First-principles data

Within HSE06 + SOC, holes in Na3Ga(HPO4)(PO4)(OH) (C2/m, No. 12) (remark: The holes are so heavy that they may hop rather than move in bands, which the calculation assumes) is found to have a S at carrier concentration 1e+18 cm⁻³ and T = 300 K of 739 μV K⁻¹, a S at carrier concentration 1e+19 cm⁻³ and T = 300 K of 541 μV K⁻¹, a S at carrier concentration 1e+20 cm⁻³ and T = 300 K of 341 μV K⁻¹ and a S at carrier concentration 1e+21 cm⁻³ and T = 300 K of 129 μV K⁻¹.
Within HSE06 + SOC, electrons in the conduction band of LaBN2 (P-1, No. 2) is found to have a S at carrier concentration 1e+18 cm⁻³ and T = 300 K of -575 μV K⁻¹, a S at carrier concentration 1e+19 cm⁻³ and T = 300 K of -378 μV K⁻¹, a S at carrier concentration 1e+20 cm⁻³ and T = 300 K of -191 μV K⁻¹ and a S at carrier concentration 1e+21 cm⁻³ and T = 300 K of -60 μV K⁻¹.